[PBEsol] NbWCu2Rh2 (Imm2): volume of the conventional unit cell = 166.3 Å³, number of atoms in the cell = 12
[r²SCAN+rVV10] Na4BaBi2 (R-3m): volume of the conventional unit cell (hexagonal axes, 21 atoms) = 683.8 Å³, volume per atom = 32.56 Å³
[r2SCAN] ScSi (Pnma): volume of the conventional unit cell (Z = 4) = 144.5 Å³
[MACE-MPA-0 (machine-learned potential)] NiAl4 (I4/m): volume of the conventional unit cell = 144.8 Å³, number of atoms in the cell = 10
[HSE06] Hf5Mo (Cmmm): volume of the conventional unit cell = 257.1 Å³, number of atoms in the cell = 12
[PBE] AlBN2 (R3m): volume of the conventional unit cell (hexagonal axes) = 99.99 Å³, number of formula units Z = 3, volume per atom = 8.332 Å³
[PET-MAD-S 1.6 (machine-learned potential)] ZrTiN (Pmn2_1): volume of the conventional unit cell (Z = 2) = 85.20 Å³
[Stillinger-Weber (force field)] Hg2SSe (P3m1): volume of the conventional unit cell = 106.3 Å³, number of formula units Z = 1, volume per atom = 26.57 Å³
[WC] ordered Cd0.75Hg0.25Se0.75S0.25 (Amm2): volume of the conventional unit cell = 434.0 Å³, number of atoms in the cell = 16
[r²SCAN+rVV10] Cu3As2 (C2/m): volume of the conventional unit cell (Z = 32) = 2530 Å³, volume per atom = 15.81 Å³
[PET-MAD-S 1.6 (machine-learned potential)] Pb3ZrF10 (Pmmm): volume of the conventional unit cell (14 atoms) = 196.0 Å³
[MACE-MPA-0 (machine-learned potential)] Sc3YAlN5 (R3m): volume of the conventional unit cell (hexagonal axes) = 346.3 Å³, number of formula units Z = 3
[HSEsol] Rb4LiSn8TeBr3Cl16 (P1): volume of the conventional unit cell = 985.7 Å³, number of formula units Z = 1
[PET-OMat-S+D3(BJ) (machine-learned potential)] AlBAs2 (P-4m2): volume of the conventional unit cell (4 atoms) = 72.13 Å³, volume per atom = 18.03 Å³
[r2SCAN] Zn4Sn2Te3Se3 (C2/m): volume of the conventional unit cell = 645.1 Å³, number of formula units Z = 2
[MACE-MPA-0 (machine-learned potential)] CsAu3O2 (P-3m1) (remark: doubtful: it relaxed to a cell whose proportions differ from the given one's by over 8%): volume of the conventional unit cell = 174.6 Å³, number of atoms in the cell = 6, volume per atom = 29.11 Å³
[PBE] SnGe2O6 (C222): volume of the conventional unit cell = 338.0 Å³, number of atoms in the cell = 18
[r²SCAN+U+rVV10] BiCo2GaO5 (Aem2): volume of the conventional unit cell = 413.3 Å³, number of atoms in the cell = 36
[r²SCAN+rVV10] AgAuTe2 (Immm): volume of the conventional unit cell = 211.2 Å³, number of formula units Z = 2, volume per atom = 26.40 Å³
[r2SCAN] WCo (Pm-3m): volume of the conventional unit cell (2 atoms) = 27.07 Å³
[PBEsol] FrK2I2Cl (Cm): volume of the conventional unit cell = 1035 Å³, number of formula units Z = 4
[rVV10] ordered Hf0.5Zr0.5SSe (Cm): volume of the conventional unit cell = 292.7 Å³, number of atoms in the cell = 12, volume per atom = 24.39 Å³
[PBEsol] GeSb2S4 (I-4m2): volume of the conventional unit cell (14 atoms) = 314.1 Å³
[r²SCAN+U] NiGe(OH)6 (R-3): volume of the conventional unit cell (hexagonal axes) = 1236 Å³, number of atoms in the cell = 168